{"compound": "WNbS4", "space_group": "P-6m2, no. 187", "method": "rev-vdW-DF2", "unit cell volume [Å³]": 111.4, "number of formula units Z": 1}
{"compound": "Sn2SrBaF12", "space_group": "R-3m, no. 166", "method": "DFT (r2SCAN)", "unit cell volume (hexagonal axes) [Å³]": 690.5, "number of atoms in the cell": 48}
{"compound": "In6Co2Mg3Rb", "space_group": "P6/mmm, no. 191", "method": "DFT (r2SCAN)", "conventional cell volume [Å³]": 270.4, "number of formula units Z": 1}
{"compound": "Cu2Ge2Te3", "space_group": "R-3m", "method": "DFT (r2SCAN)", "volume of the unit cell (hexagonal axes) [Å³]": 490.8, "number of atoms in the cell": 21}
{"compound": "Pt3ZrCa2Ge4", "space_group": "P-4m2, no. 115", "method": "DFT (r2SCAN)", "unit cell volume (10 atoms) [Å³]": 196.9}
{"compound": "ZnRhAcCa", "space_group": "Amm2, no. 38", "method": "DFT (r2SCAN)", "volume of the conventional unit cell [Å³]": 208.6, "number of atoms in the cell": 8, "volume per atom [Å³]": 26.08}
{"compound": "sylvanite AgAuTe4", "method": "DFT (PBEsol)", "volume of the conventional unit cell (Z = 2) [Å³]": 322.7, "volume per atom [Å³]": 26.89}
{"compound": "YO(OH)", "space_group": "Pm", "method": "r2SCAN+rVV10", "unit-cell volume [Å³]": 173.1, "number of formula units Z": 4}
{"compound": "ReWS2Se2", "space_group": "R3m, no. 160", "method": "PBE+D3(BJ)", "unit cell volume (hexagonal axes) [Å³]": 332.2, "number of atoms in the cell": 18}
{"compound": "antifluorite PbMg2", "method": "AM05", "cell volume V (12 atoms) [Å³]": 325.8, "volume per atom [Å³]": 27.15}
{"compound": "Cu5Ag3O4", "space_group": "Cm, no. 8", "method": "DFT (PBEsol)", "volume of the conventional unit cell [Å³]": 338.4, "number of atoms in the cell": 24, "volume per atom [Å³]": 14.10}
{"compound": "Zn4ScAs2", "space_group": "P4_2/mnm, no. 136", "method": "DFT (PBEsol)", "conventional cell volume (14 atoms) [Å³]": 243.4, "volume per atom [Å³]": 17.39}
{"compound": "Ta2Mo2C3", "space_group": "C2/m, no. 12", "method": "DFT (r2SCAN)", "volume of the unit cell (14 atoms) [Å³]": 166.8}
{"compound": "Ba3Ge4", "space_group": "Immm, no. 71", "method": "DFT (PBEsol)", "unit-cell volume (14 atoms) [Å³]": 414.8}
{"compound": "MgHgBeTe3", "space_group": "Imm2, no. 44", "method": "MACE-MPA-0 (machine-learned potential)", "unit cell volume (12 atoms) [Å³]": 372.5}
{"compound": "C9H4BrNS3", "space_group": "C2/c, no. 15", "method": "r2SCAN+rVV10", "unit cell volume [Å³]": 2033, "number of atoms in the cell": 144}
{"compound": "RuOsTi2Hf4", "space_group": "P4/mmm, no. 123", "method": "BEEF-vdW", "volume of the unit cell (Z = 1) [Å³]": 148.4}
{"compound": "CuPdRhTi", "space_group": "Pmmm, no. 47", "method": "DFT (PBEsol)", "volume of the unit cell [Å³]": 53.86, "number of formula units Z": 1}
{"compound": "Ba4GaON3", "space_group": "Pbca", "method": "DFT (r2SCAN)", "volume of the unit cell (Z = 8) [Å³]": 1531}
{"compound": "ZnNa6Sb2", "space_group": "C2/m, no. 12", "method": "DFT (PBE)", "volume of the conventional unit cell (18 atoms) [Å³]": 515.4}
{"compound": "Ca3N2", "space_group": "R-3c", "method": "DFT (r2SCAN)", "conventional cell volume (hexagonal axes) [Å³]": 542.8, "number of formula units Z": 6}
{"compound": "AlRu3Y3", "space_group": "Cmcm, no. 63", "method": "DFT (r2SCAN)", "unit cell volume (28 atoms) [Å³]": 579.0}
{"compound": "AgMg3", "space_group": "Pm-3n, no. 223", "method": "DFT (r2SCAN)", "unit cell volume (Z = 2) [Å³]": 161.3}
{"compound": "tetragonal SnBaF4", "method": "PET-OMat-S+D3(BJ) (machine-learned potential)", "cell volume [Å³]": 209.5, "number of atoms in the cell": 12, "volume per atom [Å³]": 17.46}
{"compound": "ThLaPS3", "space_group": "Pc, no. 7", "method": "DFT (r2SCAN)", "unit-cell volume [Å³]": 276.2, "number of atoms in the cell": 12, "volume per atom [Å³]": 23.02}
{"compound": "Sn6MgLi2B16N16Se14", "space_group": "P3, no. 143", "method": "r2SCAN+rVV10", "conventional cell volume (Z = 1) [Å³]": 885.5, "volume per atom [Å³]": 16.10}
{"compound": "La8As3TeSe4", "space_group": "R-3m", "method": "r2SCAN+rVV10", "volume of the unit cell (hexagonal axes) [Å³]": 1408, "number of atoms in the cell": 48}
{"compound": "hexagonal YSi2", "method": "DFT (PBE)", "volume of the conventional unit cell (3 atoms) [Å³]": 57.67, "volume per atom [Å³]": 19.22}
{"compound": "GaSc2", "space_group": "P6_3/mmc, no. 194", "method": "DFT (r2SCAN)", "volume of the conventional unit cell (Z = 2) [Å³]": 122.0, "volume per atom [Å³]": 20.34}
{"compound": "VTaCu6Te8", "space_group": "P-4m2, no. 115", "method": "PET-OMat-S (machine-learned potential)", "volume of the conventional unit cell [Å³]": 423.9, "number of atoms in the cell": 16, "volume per atom [Å³]": 26.50}
{"compound": "SiGeBi2Se6", "space_group": "P31m, no. 157", "method": "DFT (LDA)", "conventional cell volume [Å³]": 259.5, "number of formula units Z": 1, "volume per atom [Å³]": 25.95}
{"compound": "SnCu2Au2Sb", "space_group": "R3m, no. 160", "method": "hybrid DFT (HSE06)", "conventional cell volume (hexagonal axes, Z = 3) [Å³]": 367.0}